MgO8Si2V3 [R-3m]; r2SCAN+U; density 4.35 g/cm³; energy above competing phases 18 meV/atom
HfInTe2 [R-3m]; DFT-r2SCAN; density 6.758 g/cm³; mean distance to the nearest neighbour 2.982 Å; lattice constant a 3.911 Å; lattice constant c 30.53 Å; mean distance from the Te site to its 3 nearest neighbours 2.870 Å
a-Se60Te30As10; r2SCAN+rVV10 (remark: a learned potential made the glass); density 4.84 g/cm³
Co55Cr22B23 amorphous alloy (at.%); DFT-r2SCAN (remark: a learned potential made the glass); density 7.70 g/cm³
AlGeMnTh [Cmcm]; DFT-r2SCAN; density 7.80 g/cm³; energy above competing phases 87 meV/atom; cohesive energy 4.69 eV/atom; states at Fermi level 0.53 per eV per atom
a-In2O3–Ga2O3–ZnO (71.7 mol% In2O3, 17 mol% Ga2O3, 11.3 mol% ZnO); r2SCAN+rVV10 (remark: a learned potential made the glass); density 6.54 g/cm³
Cu2FNbO4 [C2]; DFT-r2SCAN; density 5.00 g/cm³; energy above competing phases 39 meV/atom; cohesive energy 5.20 eV/atom
B2HfMo [Amm2]; DFT-r2SCAN; density 10.78 g/cm³; mean distance to the nearest neighbour 2.121 Å; lattice constant a 3.162 Å; lattice constant b 3.264 Å; lattice constant c 8.836 Å; mean distance from the Hf site to its 7 nearest neighbours 2.467 Å
Al4NiRb2Si2 [I4/mmm]; r2SCAN+rVV10; density 3.30 g/cm³; energy above competing phases 31 meV/atom; cohesive energy 3.69 eV/atom; states at Fermi level 0.19 per eV per atom
Ba2Na2O9Te2 [P63/mmc]; DFT-r2SCAN; density 5.38 g/cm³; cohesive energy 4.36 eV/atom
GeN2Ti4 [P63/mmc]; DFT-r2SCAN; density 5.52 g/cm³; cohesive energy 5.97 eV/atom; states at Fermi level 0.52 per eV per atom
Bi6Ca4O13 [Amm2]; r2SCAN+rVV10; density 7.33 g/cm³; energy above competing phases -3 meV/atom; cohesive energy 4.70 eV/atom
BaO3V [I4/mcm]; r2SCAN+U; density 6.31 g/cm³; energy above competing phases 73 meV/atom
Cu3O5Si [Pmn21]; DFT-r2SCAN; density 5.13 g/cm³; energy above competing phases 168 meV/atom; cohesive energy 4.75 eV/atom
scandia [Immm], spin-paired calculation; r2SCAN+U; density 3.65 g/cm³; vs experimental value: Sc2O3 (Ia-3): density 3.864 g/cm³ (powder, given as specific gravity)
CuPt7Rh16 [Cm]; DFT-r2SCAN; density 15.09 g/cm³; energy above competing phases 28 meV/atom; cohesive energy 5.46 eV/atom; states at Fermi level 1.50 per eV per atom
NdYFe2B2 [P4mm]; DFT-r2SCAN; density 6.09 g/cm³; states at Fermi level 0.585 per eV per atom
AgAsO3 [C2/m]; DFT-r2SCAN (remark: elastically unstable); density 6.29 g/cm³
B5NPSb3 [Cm]; DFT-r2SCAN; density 5.442 g/cm³; mean distance to the nearest neighbour 1.937 Å; lattice constant a 17.94 Å; lattice constant b 3.461 Å; lattice constant c 4.728 Å; β of the conventional cell 105.2 °
C5Hf4Si [R3m]; r2SCAN+rVV10; density 9.153 g/cm³; mean distance to the nearest neighbour 2.023 Å; lattice constant a 3.379 Å; lattice constant c 44.15 Å; mean distance from the Hf site to its first shell of neighbours 2.161 Å
As2Ge2Mg [I41/amd]; r2SCAN+rVV10; density 4.37 g/cm³; energy above competing phases 72 meV/atom; cohesive energy 3.43 eV/atom; states at Fermi level 0.13 per eV per atom
a-(ZrO2)0.974(La2O3)0.026; r2SCAN+rVV10 (remark: a learned potential made the glass); density 5.569 g/cm³; Young's modulus 135.945 GPa; mean coordination of the cations 6.640; mean bond length 2.158 Å; formation energy -3.671 eV/atom
LiNaSi2 [C2/c]; DFT-r2SCAN; density 1.68 g/cm³; energy above competing phases 31 meV/atom; cohesive energy 3.11 eV/atom
Ag2BeO4Pb [I-4]; DFT-r2SCAN; density 7.638 g/cm³; mean distance to the nearest neighbour 1.881 Å; lattice constant a 5.126 Å; lattice constant c 8.206 Å; mean distance from the Pb site to its 4 nearest neighbours 2.087 Å
Hg3MgS4 [P-43m]; r2SCAN+rVV10; density 6.32 g/cm³; energy above competing phases 54 meV/atom; cohesive energy 2.58 eV/atom
NiS3Y4 [Pm-3m]; DFT-r2SCAN; density 4.95 g/cm³; energy above competing phases 88 meV/atom; cohesive energy 5.48 eV/atom; states at Fermi level 0.77 per eV per atom
amorphous Si57Hf29Pb14 oxide; r2SCAN+rVV10 (remark: a learned potential made the glass); density 5.061 g/cm³; Young's modulus 74.208 GPa; mean coordination of the cations 4.768; mean bond length 1.946 Å; formation energy -3.023 eV/atom
NbSeSH [R3m], 1 + 1 superlattice; r2SCAN+D3(BJ); density 5.387 g/cm³; mean distance to the nearest neighbour 2.250 Å; lattice constant a 3.371 Å; lattice constant c 19.26 Å; mean distance from S to its 6 nearest neighbours 2.542 Å; mean distance from Se to its 6 nearest neighbours 2.615 Å
Al2Co3V [P4/mmm]; DFT-r2SCAN; density 6.65 g/cm³
Fe4In2NaO12Sb [R3]; r2SCAN+U; density 5.89 g/cm³; energy above competing phases 66 meV/atom
Ag2AsF5O [Imm2]; DFT-r2SCAN; density 4.36 g/cm³
a-(Ta2O5)0.818(SiO2)0.182; r2SCAN+rVV10 (remark: a learned potential made the glass); density 6.895 g/cm³; Young's modulus 90.0 GPa; mean coordination of the cations 5.41; mean bond length 1.924 Å; formation energy -3.01 eV/atom